r2SCAN+rVV10 with HSE06 band edges predicts that an arsenic dopant on a tellurium site in barium tritelluride (BaTe3) (P-421m) (Wyckoff 2c, x = 0, y = 0.5, z = 0.12) (remark: further charges may be stable) has a transition level above valence band (+1/-1) of 0.58 eV and a transition level below conduction band (+1/-1) of 0.92 eV.
DFT-r2SCAN predicts that a calcium dopant on a hafnium site adjacent to a tantalum dopant on a hafnium site in monoclinic hafnium oxide has a transition level above valence band (-1/-2) of 4.29 eV and a transition level above valence band (-2/-3) of 4.78 eV.
DFT-HSE06 gives La on Ca's site next to a vacancy of Ca in CaF2 (Fm-3m) a transition level above valence band (0/-1) of 1.48 eV and a transition level below conduction band (0/-1) of 7.97 eV.
DFT-HSE06 predicts that In on Ga's site next to interstitial H in zinc-blende GaAs (F-43m) has a transition level above valence band (+1/-1) of 0.88 eV and a transition level below conduction band (+1/-1) of 0.47 eV.
r2SCAN with HSE06 band edges predicts that fluorine on the sulfur site in CuSrSF (P4/nmm) has a transition level above valence band (+1/-1) of 1.40 eV and a transition level below conduction band (+1/-1) of 1.48 eV.
DFT-HSE06 gives a nitrogen dopant on a sulfur site in zirconium trisulfide (ZrS3) (Cmcm) (8g site at (0.2, 0.91, 0.25)) a transition level above valence band (+1/0) of 0.07 eV, a transition level below conduction band (+1/0) of 1.76 eV, a transition level above valence band (0/-1) of 1.12 eV and a transition level below conduction band (0/-1) of 0.70 eV.
DFT-HSE06 predicts that O vacancy in Au(SeO3)Cl (P-1) (site 2i at 0.34 0.65 0.05) (remark: further charges may be stable) has a transition level above valence band (+2/0) of 0.56 eV and a transition level below conduction band (+2/0) of 2.19 eV.
DFT-HSE06 predicts that a fluorine dopant on an oxygen site in PdSe2O5 (C2/c) (Wyckoff site 8f, x = 0.13, y = 0.23, z = 0.13) has a transition level above valence band (+1/0) of 1.75 eV, a transition level below conduction band (+1/0) of 1.10 eV, a transition level above valence band (0/-1) of 2.24 eV and a transition level below conduction band (0/-1) of 0.62 eV.